| compound | symmetry | system | theory | remark | result |
|---|---|---|---|---|---|
| Ba2(BO3)Br | P-3m1 | Se on Br's site | r2SCAN with HSE06 band edges | further charges may be stable | acceptor level (0/1-) above Ev 1.39 eV; acceptor level (0/1-) below Ec 3.50 eV |
| Sn₃TeSe₈ | No. 166 | hydrogen interstitial defect (Hᵢ) | HSE06 hybrid DFT | - | donor level (1+/0) above Ev 0.29 eV; donor level (1+/0) below Ec 0.01 eV |
| B1 MgO | - | palladium interstitial defect (Pdᵢ) | HSE06 hybrid DFT | - | triple donor level (3+/2+) above Ev 0.20 eV; triple donor level (3+/2+) below Ec 6.34 eV; double donor level (2+/1+) above Ev 2.05 eV; double donor level (2+/1+) below Ec 4.50 eV; donor level (1+/0) above Ev 2.95 eV; donor level (1+/0) below Ec 3.59 eV |
| platinum tin sulfide Pt₂SnS₆ | No. 12 | substitutional aluminum on the tin site (AlSn) | r2SCAN+rVV10 with HSE06 band edges | further charges may be stable | acceptor level (0/1-) above Ev 0.21 eV; acceptor level (0/1-) below Ec 1.72 eV |